DFT results

formula, space group, theory, remark, result
LaFePdSb2, P4/nmm, PBEsol+DMFT, -, largest lasting magnetic moment of any d shell in the paramagnetic regime 0.793 Bohr magnetons; max. d-shell μ_inst 1.845 Bohr magnetons; quasiparticle mass renormalisation 1.575
Y2Mn3CoGa4, P-4m2, PBEsol+DMFT, not the ground state, largest lasting magnetic moment of any d shell in the paramagnetic regime 3.379 Bohr magnetons; max. d-shell μ_inst 3.573 Bohr magnetons